Compound & Space group & Method & Remark & Result \\
\hline
MgIn$_2$S$_4$ & P3m1 & r²SCAN+rVV10 & - & unit cell volume (Z = 2) 332.5 Å³ \\
Sr$_2$ZrNbO$_6$ & P4/mmm & AM05 & - & unit cell volume (10 atoms) 136.3 Å³; volume per atom 13.63 Å³ \\
VO$_2$F & Pc & DFT-r2SCAN & - & volume of the conventional unit cell (16 atoms) 196.8 Å³ \\
AgSbTe & Pnma & DFT-r2SCAN & - & unit cell volume (12 atoms) 400.0 Å³; volume per atom 33.33 Å³ \\
Bi$_2$RuAlO$_6$ & C2/m & DFT-PBEsol & - & cell volume 233.1 Å³; number of formula units Z 2; volume per atom 11.65 Å³ \\
zinc blende SnSi & - & DFT (LDA) & - & unit cell volume (8 atoms) 213.6 Å³; volume per atom 26.70 Å³ \\
Zr2TiMo9 & Immm & DFT-r2SCAN & - & unit cell volume 395.8 Å³; number of formula units Z 2 \\
AgInSn & Amm2 & PET-OMat-S (machine-learned potential) & doubtful: it relaxed to a cell whose proportions differ from the given one's by over 8% & unit cell volume (6 atoms) 143.5 Å³; volume per atom 23.92 Å³ \\
In$_4$TeSe$_2$S & R3m & PBE+D3(BJ) & - & unit cell volume (hexagonal axes) 713.0 Å³; number of formula units Z 3 \\
Al$_4$Sn$_2$TeS & I$\bar{4}$ & DFT-HSE06 & - & volume of the unit cell 438.7 Å³; number of atoms in the cell 16 \\
delafossite KErSe$_2$ & - & DFT-PBE & - & cell volume (hexagonal axes, Z = 3) 347.5 Å³ \\
GaScN$_2$ & R$\bar{3}$m & DFT-PBEsol & - & conventional cell volume (hexagonal axes) 247.6 Å³; number of formula units Z 6 \\
GaB$_4$P$_4$Sb & I$\bar{4}$ & DFT-PBEsol & - & cell volume (Z = 2) 282.1 Å³; volume per atom 14.11 Å³ \\
In$_2$AlP$_3$ & P3m1 & DFT (LDA) & - & unit cell volume 138.2 Å³; number of formula units Z 1 \\
BaSrFe$_2$O$_6$ & P4/mmm & DFT-PBEsol & - & volume of the unit cell 113.9 Å³; number of formula units Z 1 \\
Ge2TeS3 & I-4 & DFT-r2SCAN & - & conventional cell volume 1305 Å³; number of formula units Z 8; volume per atom 27.18 Å³ \\